Computed values

compound	space group	method	result
Hf-Au-Ga compound HfAuGa	F-43m, no. 216	DFT (PBEsol)	cell volume 238.1 Å³; number of atoms in the cell 12
Hf-Ru compound Hf<sub>11</sub>Ru	Immm, no. 71	MACE-MPA-0 (machine-learned potential)	unit cell volume 515.5 Å³; number of atoms in the cell 24